Computed values

PET-OMat-S (machine-learned potential) predicts that K2Ge2CS (space group P3m1) has a unit cell volume (6 atoms) of 128.2 Å³.
OFR2 gives AgAuZr2 (space group Pmmm, #47) a unit cell volume of 76.39 Å³, a number of formula units Z of 1 and a volume per atom of 19.10 Å³.
GGA-PBEsol predicts that CsSr2BiO5 (space group Immm) has a unit cell volume (Z = 2) of 314.6 Å³.
r²SCAN gives LaAuSb2 (space group P4/nmm) a unit cell volume (Z = 2) of 212.0 Å³ and a volume per atom of 26.50 Å³.
GGA-PBE gives zinc-blende HgS a unit cell volume of 214.8 Å³ and a number of atoms in the cell of 8.
r²SCAN predicts that InNiCu2 (space group P3m1, #156) has a unit cell volume of 1024 Å³ and a number of formula units Z of 18.
TM predicts that AgPdSr2 (space group P4/mmm, #123) has a unit cell volume of 107.9 Å³, a number of formula units Z of 1 and a volume per atom of 26.97 Å³.
GGA-PBEsol gives Sr3SSe2 (space group P-3m1, #164) a unit cell volume (Z = 1) of 171.9 Å³ and a volume per atom of 28.65 Å³.
MACE-MPA-0 (machine-learned potential) predicts that Al2Ga3TlP6 (space group P3m1, #156) has a unit cell volume of 263.3 Å³ and a number of formula units Z of 1.
GGA-PBE predicts that Hf2SrCaO6 (space group Amm2, #38) has a unit cell volume of 271.4 Å³ and a number of formula units Z of 2.
optB88-vdW predicts that Zn (space group Fmmm, #69) has a unit cell volume of 64.23 Å³ and a number of atoms in the cell of 4.
GGA-PBEsol gives PbSi5C6 (space group Pmm2, #25) a unit cell volume of 136.5 Å³ and a number of formula units Z of 1.
r²SCAN gives BaCuBi (space group P63/mmc) a unit cell volume of 185.3 Å³, a number of atoms in the cell of 6 and a volume per atom of 30.89 Å³.
OFR2 predicts that Ir6RuTi (space group P4/mmm, #123) has a unit cell volume (Z = 1) of 112.8 Å³ and a volume per atom of 14.10 Å³.
r²SCAN predicts that Ta24ScAs16S16 (space group Pm, #6) has a unit cell volume (57 atoms) of 1047 Å³.
SevenNet-0 (machine-learned potential) gives MgHfIrGa (space group F-43m) a unit cell volume (Z = 4) of 279.3 Å³.